Calculated properties

Q: What does r2SCAN give for a neutral vacant Pd site (site 3 of 4) in Ti2NbPd9 (P4/mmm) (48-site supercell)?
A: The average outward displacement of the defect's nearest neighbors is -0.045 Å and the displacement d_max of the most displaced host atom is 0.053 Å.

Q: What does PBEsol give for MgNi2Sb (Fm-3m)?
A: The bulk modulus B0 is 128 GPa.

Q: What does r2SCAN give for VW4Mo2 (P-1)?
A: The bulk modulus B0 is 289 GPa.

Q: What does r2SCAN give for Y3Au4Zn2 (Amm2)?
A: The ΔHf is -0.80 eV/atom.

Task: estimate the HSE06 result for K2ScNpTe4 (P2/m).
Answer: calculated minimum direct band gap 1.44 eV

Q: What does r2SCAN give for ZrRhIn2 (I4/mmm)?
A: The imaginary dielectric function ε2 (interband only) at 3 eV is 18 and the imaginary dielectric function ε2 (interband only) at 5 eV is 9.2.

Task: estimate the r2SCAN result for V4GaSiC2 (P-6m2) (remark: metallic, and in good metals electrons carry most of the heat).
Answer: Pugh's ratio B/G 1.55, speed of sound (longitudinal) 8.00 km/s, shear-wave speed cs 4.71 km/s, Debye velocity 5.22 km/s, Debye temperature TD 689 K and minimum lattice contribution to the thermal conductivity 1.9 W m-1 K-1

Task: estimate the r2SCAN result for LaY9In2 (P4/mmm).
Answer: ΔHf -0.18 eV/atom